DFT-PBEsol run on RuCo2NiSi8 (space group P4/mmm) finished: cell volume = 158.1 Å³, number of formula units Z = 1
DFT-HSE06 run on Pd6AuPt (space group P4/mmm) finished: cell volume = 122.0 Å³, number of formula units Z = 1
MACE-MPA-0 (machine-learned potential) run on Ta3NbC4 (space group P2/m) finished: cell volume = 90.01 Å³, number of atoms in the cell = 8
SevenNet-l3i5 (machine-learned potential) run on wurtzite cadmium(II) telluride (space group P63mc) finished: cell volume = 145.6 Å³, number of formula units Z = 2
mBEEF run on Zr6N6TeS2 (space group P-31m) finished: cell volume = 229.6 Å³, number of formula units Z = 1, volume per atom = 15.31 Å³
PBE+D3(BJ) run on TaMoSe4 (space group Cm) finished: cell volume = 242.8 Å³, number of formula units Z = 2, volume per atom = 20.24 Å³
DFT-r2SCAN run on IrPtCuAl6 (space group P4mm) finished: cell volume = 151.8 Å³, number of atoms in the cell = 9
DFT-r2SCAN run on ordered Tl2Cd0.5Hg0.5SiTe4 (space group P-42m) finished: cell volume (16 atoms) = 523.4 Å³
DFT-PBEsol run on LaFeCo2 (space group R-3m) finished: cell volume (hexagonal axes, Z = 3) = 203.0 Å³, volume per atom = 16.92 Å³
MACE-MPA-0 (machine-learned potential) run on Cs2NaCrF6 (space group Fm-3m) finished: cell volume = 706.7 Å³, number of formula units Z = 4
DFT (LDA) run on Rh2PtCuAl4 (space group C222) finished: cell volume (16 atoms) = 212.5 Å³, volume per atom = 13.28 Å³
PET-OMat-S (machine-learned potential) run on CaGa2Si2 (space group P-3m1) finished: cell volume = 107.2 Å³, number of formula units Z = 1
DFT-PBEsol run on ordered InAs0.375P0.125Sb0.5 (space group P3m1) finished: cell volume = 496.0 Å³, number of atoms in the cell = 16, volume per atom = 31.00 Å³
PBEsol+D3(BJ) run on Cs2KRbSe2 (space group P-4m2) finished: cell volume = 248.4 Å³, number of formula units Z = 1, volume per atom = 41.40 Å³
r²SCAN+rVV10 run on Bi2ZnSe4 (space group C2/m) finished: cell volume = 730.8 Å³, number of atoms in the cell = 28
DFT-r2SCAN run on Mg2ZrRh (space group P4mm) finished: cell volume = 78.16 Å³, number of atoms in the cell = 4
DFT (LDA) run on rhombohedral Sb (space group R-3m) finished: cell volume (hexagonal axes, 6 atoms) = 176.5 Å³
PET-OMat-S (machine-learned potential) run on TaW2AlC2 (space group P63/mmc) finished: cell volume = 152.9 Å³, number of atoms in the cell = 12, volume per atom = 12.74 Å³
PET-OMAD-S (machine-learned potential) run on Hf2CSi (space group R-3m) finished: cell volume (hexagonal axes, 12 atoms) = 183.1 Å³, volume per atom = 15.26 Å³
DFT-HSE06 run on dolomite CaMg(CO3)2 (space group R-3) finished: cell volume (hexagonal axes, Z = 3) = 322.2 Å³
DFT-r2SCAN run on Ti12Zn2TlSn (space group P-6m2) finished: cell volume (16 atoms) = 274.2 Å³
rVV10+U run on LaMnSbO6 (space group P312) finished: cell volume = 123.3 Å³, number of formula units Z = 1
SevenNet-0 (machine-learned potential) run on TiNiCo6 (space group I4/mmm) finished: cell volume (16 atoms) = 180.8 Å³
r²SCAN+rVV10 run on C9H14N3O10S3Tb (space group P-1) finished: cell volume (80 atoms) = 808.0 Å³
optB86b-vdW run on Ba2NiGe (space group R3m) finished: cell volume (hexagonal axes) = 413.7 Å³, number of atoms in the cell = 12
r²SCAN+D3(BJ)-ATM run on B4P3Sb (space group Amm2) finished: cell volume (Z = 2) = 209.0 Å³
DFT-PBE run on CsP4F13 (space group I-4) finished: cell volume = 680.2 Å³, number of formula units Z = 2
PET-OMat-S (machine-learned potential) run on cubic boron monoarsenide finished: cell volume = 111.9 Å³, number of formula units Z = 4, volume per atom = 13.98 Å³
DFT-PBEsol run on TaMoRu3Pt3 (space group P-6m2) finished: cell volume (8 atoms) = 116.0 Å³, volume per atom = 14.51 Å³
DFT-HSE06 run on In3Au6Bi2Sb (space group P1) finished: cell volume (12 atoms) = 272.1 Å³
DFT-PBE run on rock-salt chromium(III) nitride (space group Fm-3m) (remark: not the ground state) finished: cell volume (8 atoms) = 71.48 Å³
HSEsol run on Cs2CuInCl6 (space group I4/mmm) finished: cell volume (20 atoms) = 542.6 Å³